## triclinic C$_{10}$H$_{12}$ClNO (P$\bar{1}$)
r2SCAN + SOC results
SOC-induced valence-band spin splitting: 0.00 meV
k-linear spin-splitting coefficient of the valence band: 0.00 eV Å
spin splitting of the conduction band: 0.00 meV
linear spin-splitting coefficient of the conduction band: 0.00 eV Å

## monoclinic Ca$_{2}$MgCl$_{6}$ (C2/m)
r2SCAN + SOC results
SOC-induced valence-band spin splitting: 0.00 meV
k-linear spin-splitting coefficient of the valence band: 0.00 eV Å
spin splitting of the conduction band: 0.00 meV
linear spin-splitting coefficient of the conduction band: 0.00 eV Å

## demartinite (potassium fluorosilicate)
r2SCAN + SOC results
SOC-induced valence-band spin splitting: 0.00 meV
spin splitting of the conduction band: 0.00 meV

## orthorhombic Rb$_{2}$NaNbSe$_{4}$ (Fddd)
r2SCAN + SOC results
SOC-induced valence-band spin splitting: 0.00 meV
k-linear spin-splitting coefficient of the valence band: 0.00 eV Å
spin splitting of the conduction band: 0.00 meV
linear spin-splitting coefficient of the conduction band: 0.00 eV Å